Calculated properties

Crystal & Symmetry & Functional & Result \\
\hline
Eu2Se3S & Imm2 & DFT-PBEsol & volume of the conventional unit cell 301.1 Å³; number of atoms in the cell 12; volume per atom 25.09 Å³ \\
Se & C2/m & r2SCAN+D3(BJ) & volume of the conventional unit cell 109.1 Å³; number of atoms in the cell 4 \\
Cd4Al3GaAs4O4 & P1 & DFT-PBEsol & volume of the conventional unit cell 299.6 Å³; number of formula units Z 1 \\
CsLuCdTe3 & Cmcm & DFT-r2SCAN & volume of the conventional unit cell 902.2 Å³; number of atoms in the cell 24 \\
CuTeBiSe & R3m & mBEEF & volume of the conventional unit cell (hexagonal axes) 373.2 Å³; number of formula units Z 3 \\
Mn2P & P4/nmm & DFT-r2SCAN & volume of the conventional unit cell 76.44 Å³; number of atoms in the cell 6 \\
Zr2PdIrCu2In2 & P-4m2 & HSE12s & volume of the conventional unit cell (8 atoms) 136.5 Å³ \\
TiGeSi & F222 & TM & volume of the conventional unit cell 350.0 Å³; number of atoms in the cell 24 \\